Computed values

When RbScCr2O8 in #164 is calculated with r2SCAN, the electron effective mass mn* (density of states) is 3.1 m_0, the electron effective density of states (Nc) at 300 K is 1.3e+20 cm^-3, the energy difference between the first and second conduction bands is 0.00 eV, the effective mass of holes is 2.9 m_0, the density of states effective mass of holes is 4.7 m_0 and the effective density of states at the valence band edge at 300 K is 2.6e+20 cm^-3.
We ran r2SCAN+U on Li2ZnCoF6 in #146 and found that its electron effective mass mn* (density of states) is 49 m_0, its electron effective density of states (Nc) at 300 K is 8.6e+21 cm^-3, its separation between the lowest conduction band and the next one of the same spin is 0.51 eV, its exchange splitting between the conduction band minima of the two spin channels is 0.32 eV, its effective mass of holes is 24 m_0 and its density of states effective mass of holes is 21 m_0.
When Ba2GdO3Br in #129 is calculated with r2SCAN, the electron effective mass mn* (density of states) is 0.94 m_0, the electron effective density of states (Nc) at 300 K is 2.3e+19 cm^-3, the separation between the lowest conduction band and the next one of the same spin is 0.35 eV, the effective mass of holes is 2.1 m_0, the density of states effective mass of holes is 4.3 m_0 and the effective density of states at the valence band edge at 300 K is 2.2e+20 cm^-3.
When CdSnGe2Cl8 in P-1 is calculated with r2SCAN+rVV10, the electron effective mass mn* (density of states) is 1.3 m_0, the electron effective density of states (Nc) at 300 K is 3.8e+19 cm^-3, the energy difference between the first and second conduction bands is 0.63 eV, the effective mass of holes is 1.9 m_0, the density of states effective mass of holes is 1.9 m_0 and the effective density of states at the valence band edge at 300 K is 6.7e+19 cm^-3.
We ran r2SCAN on SrCu3O4 in #223 and found that its electron effective mass mn* (density of states) is 2.5 m_0, its electron effective density of states (Nc) at 300 K is 1e+20 cm^-3, its separation between the lowest conduction band and the next one of the same spin is 0.00 eV, its effective mass of holes is 2.4 m_0, its density of states effective mass of holes is 4.5 m_0 and its effective density of states at the valence band edge at 300 K is 2.4e+20 cm^-3.
When Cs3KW2S8 in P-3m1 is calculated with r2SCAN+rVV10, the electron effective mass mn* (density of states) is 3.6 m_0, the electron effective density of states (Nc) at 300 K is 1.7e+20 cm^-3, the energy difference between the first and second conduction bands is 0.12 eV, the effective mass of holes is 2.7 m_0, the density of states effective mass of holes is 10 m_0 and the effective density of states at the valence band edge at 300 K is 8.3e+20 cm^-3.
We ran r2SCAN on CsTaN2 in #122 and found that its electron effective mass mn* (density of states) is 0.77 m_0, its electron effective density of states (Nc) at 300 K is 1.7e+19 cm^-3, its energy difference between the first and second conduction bands is 0.14 eV, its effective mass of holes is 0.76 m_0, its density of states effective mass of holes is 2.0 m_0 and its effective density of states at the valence band edge at 300 K is 7.2e+19 cm^-3.
When Tl3UCl7 in #1 is calculated with r2SCAN+U, the electron effective mass mn* (density of states) is 11 m_0, the electron effective density of states (Nc) at 300 K is 8.7e+20 cm^-3, the separation between the lowest conduction band and the next one of the same spin is 0.18 eV, the exchange splitting between the conduction band minima of the two spin channels is 1.04 eV, the effective mass of holes is 4.5 m_0 and the density of states effective mass of holes is 2.4 m_0.
We ran r2SCAN on RbH in #221 and found that its electron effective mass mn* (density of states) is 0.90 m_0, its electron effective density of states (Nc) at 300 K is 2.1e+19 cm^-3, its energy difference between the first and second conduction bands is 2.81 eV, its effective mass of holes is 0.58 m_0, its density of states effective mass of holes is 0.56 m_0 and its effective density of states at the valence band edge at 300 K is 1e+19 cm^-3.
We ran r2SCAN on Na3U3NpN8 in R-3m and found that its electron effective mass mn* (density of states) is 8.9 m_0, its electron effective density of states (Nc) at 300 K is 6.7e+20 cm^-3, its separation between the lowest conduction band and the next one of the same spin is 0.00 eV, its exchange splitting between the conduction band minima of the two spin channels is 0.13 eV, its effective mass of holes is 10 m_0 and its density of states effective mass of holes is 8.5 m_0.
When CsAsP2O8 in #147 is calculated with r2SCAN, the electron effective mass mn* (density of states) is 1.4 m_0, the electron effective density of states (Nc) at 300 K is 4.2e+19 cm^-3, the energy difference between the first and second conduction bands is 2.96 eV, the effective mass of holes is 3.9 m_0, the density of states effective mass of holes is 6.5 m_0 and the effective density of states at the valence band edge at 300 K is 4.1e+20 cm^-3.
When Pu2Cl3F2 in #12 is calculated with r2SCAN, the electron effective mass mn* (density of states) is 8.6 m_0, the electron effective density of states (Nc) at 300 K is 6.4e+20 cm^-3, the separation between the lowest conduction band and the next one of the same spin is 0.19 eV, the exchange splitting between the conduction band minima of the two spin channels is 1.62 eV, the effective mass of holes is 33 m_0 and the density of states effective mass of holes is 18 m_0.
When Na2TiO2F in #12 is calculated with r2SCAN+U, the electron effective mass mn* (density of states) is 3.4 m_0, the electron effective density of states (Nc) at 300 K is 1.6e+20 cm^-3, the separation between the lowest conduction band and the next one of the same spin is 0.10 eV, the effective mass of holes is 9.0 m_0, the density of states effective mass of holes is 12 m_0 and the effective density of states at the valence band edge at 300 K is 1e+21 cm^-3.
When AgHgGaBr4 in I-4 is calculated with r2SCAN+rVV10, the electron effective mass mn* (density of states) is 5.8 m_0, the electron effective density of states (Nc) at 300 K is 3.5e+20 cm^-3, the energy difference between the first and second conduction bands is 0.98 eV, the effective mass of holes is 0.63 m_0, the density of states effective mass of holes is 0.69 m_0 and the effective density of states at the valence band edge at 300 K is 1.4e+19 cm^-3.
We ran r2SCAN on EuLuSi4N7 in #186 and found that its electron effective mass mn* (density of states) is 0.48 m_0, its electron effective density of states (Nc) at 300 K is 8.4e+18 cm^-3, its separation between the lowest conduction band and the next one of the same spin is 0.00 eV, its exchange splitting between the conduction band minima of the two spin channels is 0.25 eV, its effective mass of holes is 15 m_0 and its density of states effective mass of holes is 11 m_0.
When C26H24Cl6Ga2P2 in #2 is calculated with r2SCAN+rVV10, the electron effective mass mn* (density of states) is 6.4 m_0, the electron effective density of states (Nc) at 300 K is 4e+20 cm^-3, the energy difference between the first and second conduction bands is 0.05 eV, the effective mass of holes is 5.8 m_0, the density of states effective mass of holes is 6.7 m_0 and the effective density of states at the valence band edge at 300 K is 4.3e+20 cm^-3.
When ThV2O6(SeO3) in #57 is calculated with r2SCAN, the electron effective mass mn* (density of states) is 7.7 m_0, the electron effective density of states (Nc) at 300 K is 5.4e+20 cm^-3, the energy difference between the first and second conduction bands is 0.00 eV, the effective mass of holes is 12 m_0, the density of states effective mass of holes is 14 m_0 and the effective density of states at the valence band edge at 300 K is 1.4e+21 cm^-3.
We ran r2SCAN+U on Sr2UAmO6 in P21/c and found that its electron effective mass mn* (density of states) is 3.3 m_0, its electron effective density of states (Nc) at 300 K is 1.5e+20 cm^-3, its separation between the lowest conduction band and the next one of the same spin is 0.00 eV, its exchange splitting between the conduction band minima of the two spin channels is 1.49 eV, its effective mass of holes is 12 m_0 and its density of states effective mass of holes is 9.5 m_0.
We ran r2SCAN on LiRuF5 in #15 and found that its electron effective mass mn* (density of states) is 28 m_0, its electron effective density of states (Nc) at 300 K is 3.8e+21 cm^-3, its separation between the lowest conduction band and the next one of the same spin is 0.25 eV, its effective mass of holes is 8.7 m_0, its density of states effective mass of holes is 18 m_0 and its effective density of states at the valence band edge at 300 K is 1.9e+21 cm^-3.
When Rb2WSe4 in Pnma is calculated with r2SCAN+rVV10, the electron effective mass mn* (density of states) is 1.1 m_0, the electron effective density of states (Nc) at 300 K is 2.8e+19 cm^-3, the energy difference between the first and second conduction bands is 0.16 eV, the effective mass of holes is 1.3 m_0, the density of states effective mass of holes is 1.7 m_0 and the effective density of states at the valence band edge at 300 K is 5.4e+19 cm^-3.
When V4O7F5 in #1 is calculated with r2SCAN+U, the electron effective mass mn* (density of states) is 5.0 m_0, the electron effective density of states (Nc) at 300 K is 2.8e+20 cm^-3, the separation between the lowest conduction band and the next one of the same spin is 0.00 eV, the effective mass of holes is 7.1 m_0, the density of states effective mass of holes is 12 m_0 and the effective density of states at the valence band edge at 300 K is 1.1e+21 cm^-3.
When Li2PaTe3 in C2/m is calculated with r2SCAN+rVV10, the electron effective mass mn* (density of states) is 4.2 m_0, the electron effective density of states (Nc) at 300 K is 2.2e+20 cm^-3, the separation between the lowest conduction band and the next one of the same spin is 0.00 eV, the density of states effective mass of holes is 31 m_0, the effective density of states at the valence band edge at 300 K is 4.4e+21 cm^-3 and the separation of the two highest valence bands in the VBM spin channel is 0.00 eV.
When Cu2CoSiO5 in #12 is calculated with r2SCAN+U, the electron effective mass mn* (density of states) is 12 m_0, the electron effective density of states (Nc) at 300 K is 1e+21 cm^-3, the separation between the lowest conduction band and the next one of the same spin is 0.02 eV, the effective mass of holes is 3.7 m_0, the density of states effective mass of holes is 3.3 m_0 and the effective density of states at the valence band edge at 300 K is 1.5e+20 cm^-3.
We ran r2SCAN on Na6Si2S7 in #15 and found that its electron effective mass mn* (density of states) is 0.36 m_0, its electron effective density of states (Nc) at 300 K is 5.4e+18 cm^-3, its energy difference between the first and second conduction bands is 0.29 eV, its effective mass of holes is 6.6 m_0, its density of states effective mass of holes is 7.2 m_0 and its effective density of states at the valence band edge at 300 K is 4.9e+20 cm^-3.